At the r²SCAN+U+rVV10 level, Cu3CsO2 (R-3m) shows a cell volume V (hexagonal axes, Z = 6) of 659.2 Å³.